Computed values

DFT-PBEsol predicts that Ti$_8$CuPdZn$_2$ intermetallic in I4/mmm has a conventional cell volume of 371.3 Å³ and a number of atoms in the cell of 24.
MACE-MPA-0 (machine-learned potential) gives GeSiO$_4$ in C2 a conventional cell volume (24 atoms) of 397.0 Å³ and a volume per atom of 16.54 Å³.